MACE-MPA-0 (machine-learned potential) gives TiNiGe (Pnma, orthorhombic) a cell volume V of 169.4 Å³, a number of atoms in the cell of 12 and a volume per atom of 14.12 Å³.

AM05 gives MoAlSb (I4mm, tetragonal) a cell volume V (Z = 2) of 101.8 Å³.

SevenNet-0 (machine-learned potential) gives wurtzite GaN (P63mc) a cell volume V (Z = 2) of 46.99 Å³.

r2SCAN predicts that Hf2Mn3Co (R-3m, rhombohedral) has a cell volume V (hexagonal axes, 18 atoms) of 276.3 Å³ and a volume per atom of 15.35 Å³.